1. Ni3Y2S2 (R-3m): PBE volume 17.1 Å³/atom
2. ScAl2N3 (P3m1): PBEsol density 3.333 g/cm³, mean distance to the nearest neighbour 1.925 Å, lattice constant a 3.193 Å, lattice constant c 7.953 Å, mean distance from the Sc site to its 4 nearest neighbours 2.047 Å
3. CaLi2GeO4 (I-42m), ε_biax = +4.5% in the (001) plane: r2SCAN energy relative to the unstrained cell 21.93 meV/atom, mean in-plane stress, positive in tension 7.531 GPa
4. PdZr6Sb2 (P-62m): PBE magnetic moment 0.00 μB/atom